{"compound": "CeErSe3", "space_group": "Cmcm", "method": "r2SCAN+rVV10", "valence band effective density of states Nv at room temperature [cm⁻³]": 2.1e+20, "splitting between the top valence band and the next same-spin band [eV]": 0.00, "energy separation between the spin-up and spin-down valence-band maxima [eV]": 0.50}
{"compound": "Mn2Ti3SbP6O24", "space_group": "R3, No. 146", "method": "r2SCAN+U shifted to the HSE06 gap", "theoretical optical absorption onset relative to Eg [eV]": 0.08, "energy at which direct absorption first reaches 10 per micrometre [eV]": 2.33, "α_dir(589 nm) [per μm]": 0.037, "limiting efficiency of a 0.5-micrometre-thick solar cell based on the direct absorption spectrum [%]": 9.1}
{"compound": "TiZr2MgC", "space_group": "P4/mmm, No. 123", "method": "DFT (r2SCAN)", "shear modulus [GPa]": 89.0, "Young modulus [GPa]": 216, "Poisson ratio (ν)": 0.21, "mass density [g/cm^3]": 4.91, "bulk modulus −V(∂P/∂V) [GPa]": 126, "universal anisotropy index (5G_V/GR + KV/KR − 6)": 0.14}
{"compound": "Ba2ThP2N6", "space_group": "R-3m", "method": "DFT (r2SCAN)", "me* (DOS) [mₑ]": 0.86, "effective DOS Nc (T = 300 K) [cm⁻³]": 2e+19, "energy difference between the first and second conduction bands [eV]": 0.03, "hole eff. mass [mₑ]": 0.92, "effective hole mass for density of states calculations [mₑ]": 1.1, "valence band effective density of states Nv at room temperature [cm⁻³]": 2.9e+19}
{"compound": "Bi2YNaO6", "space_group": "R3, No. 146", "method": "AK13", "directional harmonic mean hole mass ⟨1/mh*⟩⁻¹ [mₑ]": 1.578}
{"compound": "KCuO2", "space_group": "Pmmm", "system": "temperature: 300", "method": "Boltzmann equation in the hybrid HSE06", "average lattice thermal conductivity at room temperature from the Boltzmann transport equation (HSE06) [W m⁻¹ K⁻¹]": 10.90, "min. principal κL (300 K, BTE, HSE06) [W m⁻¹ K⁻¹]": 2.44, "HSE06 Boltzmann-transport lattice thermal conductivity anisotropy (highest/lowest direction) at room temperature": 11.34, "mean ratio of phonon linewidth to phonon frequency at room temperature from the Boltzmann equation with HSE06 force constants [%]": 4.06, "wave-like tunneling fraction of κL at room temperature from the Boltzmann transport equation with HSE06 [%]": 2.61}
{"compound": "ZnAs2 (zinc diarsenide)", "space_group": "P43212, No. 96", "system": "silicon at the arsenic position, site 8b at 0.17 0.69 0.45", "method": "r2SCAN with HSE06 band edges", "transition level ε(0/−) measured from the VBM [eV]": 0.43, "transition level ε(0/−) measured down from the CBM [eV]": 1.30}
{"compound": "15R-silicon carbide", "space_group": "R3m, No. 160", "system": "conduction-band electrons", "method": "r2SCAN+SOC", "maximum S²σ/τ at room temperature [×10¹⁰ W/(m K² s)]": 8.5, "maximum S²σ/τ at 600 K [×10¹⁰ W/(m K² s)]": 23, "maximum S²σ/τ at 900 K [×10¹⁰ W/(m K² s)]": 40}
{"compound": "K2SeS2O6", "space_group": "P21/c, No. 14", "method": "DFT (r2SCAN)", "theoretical bandgap energy [eV]": 3.51}
{"compound": "K2UZrS4", "space_group": "P2/m", "method": "DFT (r2SCAN)", "Bader volume averaged over K sites [Å3]": 20.4, "Bader volume averaged over U sites [Å3]": 20.8, "Bader volume averaged over Zr sites [Å3]": 14.3, "Bader volume averaged over S sites [Å3]": 30.1}
{"compound": "orthorhombic TiP2S6(110)/cubic CaO(100) heterojunction", "method": "r2SCAN+rVV10 with HSE06 band edges", "valence band step from CaO to TiP2S6 [eV]": -0.83, "conduction band step from CaO to TiP2S6 [eV]": -3.82}
{"compound": "SeO2 (selenium dioxide)", "space_group": "P41212, No. 92", "method": "DD-r2SCANH with spin-orbit coupling", "theoretical bandgap energy [eV]": 4.47}
{"compound": "ZrYSb", "space_group": "P4/nmm, No. 129", "method": "r2SCAN+rVV10", "CIE L*": 69, "redness (a*)": 0.00, "CIE 1976 b* coordinate": -3, "chroma C*": 3}
{"compound": "InCa4", "space_group": "I4/m, No. 87", "method": "PET-OMAD-S (machine-learned potential)", "frequency of the lowest Γ-point optical mode (negative values denote imaginary frequencies) [cm⁻¹]": 74.57}
{"compound": "Si4GeC3", "space_group": "P-43m, No. 215", "system": "+0.8% biaxial strain in the (001) plane", "method": "r2SCAN+D3(BJ)", "average DOS within approximately ±0.2 eV of the Fermi level [states/eV per atom]": 0.120, "E_strained − E_unstrained [meV per atom]": 1.571, "average in-plane stress (tensile positive) [GPa]": 2.525}
{"compound": "Hf3Ru2Fe", "space_group": "P4/mmm", "system": "at 12 GPa", "method": "DFT (r2SCAN)", "net spin moment [Bohr magnetons per atom]": 0.04}
{"compound": "SrAl2Te4", "space_group": "P4/nbm", "method": "r2SCAN+rVV10", "C11 [GPa]": 42.1, "C12 [GPa]": 20.5, "C13 [GPa]": 16.2, "C33 [GPa]": 76.6, "C44 [GPa]": 19.5, "C66 [GPa]": 18.4}
{"compound": "cubic Ni3Si(100)/tetragonal BiOCl(001) junction", "method": "r2SCAN+rVV10", "shortest interatomic distance across the interface [angstrom]": 2.31, "interface dipole potential step ΔV [eV]": 0.471}
{"compound": "Ni2Pt2SrBa", "space_group": "Imm2, No. 44", "method": "r2SCAN+rVV10", "average DOS within approximately ±0.4 eV of the Fermi level [states/eV per atom]": 0.595, "excess enthalpy over a mechanical mixture of Imma SrPtNi and Imma BaPtNi [meV per atom]": 14.71}
{"compound": "alpha-tetraphosphorus pentasulfide", "method": "r2SCAN+rVV10", "compression modulus [GPa]": 12}
{"compound": "Al2Pt2La", "space_group": "I4/mmm, No. 139", "method": "DFT (r2SCAN)", "E_form [eV per atom]": -1.21}
{"compound": "GaSiAsS", "space_group": "P3m1, No. 156", "method": "r2SCAN+rVV10", "average second-order on-site IFC of Ga atoms [N/m]": 166, "average second-order on-site IFC of Si atoms [N/m]": 221, "average second-order on-site IFC of As atoms [N/m]": 177, "average second-order on-site IFC of S atoms [N/m]": 141}
{"compound": "Pnma Pt3Ge2(001) on Pnma TiSi(001)", "method": "r2SCAN+rVV10", "work of separation W_sep [J/m2]": 2.64, "shortest interatomic distance across the interface [angstrom]": 2.29, "work function difference (Pt3Ge2 minus TiSi) [eV]": 0.932}
{"compound": "NOF", "space_group": "P212121", "method": "r2SCAN+rVV10", "me* (DOS) [mₑ]": 7.5, "effective DOS Nc (T = 300 K) [cm⁻³]": 5.1e+20, "energy difference between the first and second conduction bands [eV]": 0.00, "hole eff. mass [mₑ]": 8.6, "effective hole mass for density of states calculations [mₑ]": 16, "valence band effective density of states Nv at room temperature [cm⁻³]": 1.6e+21}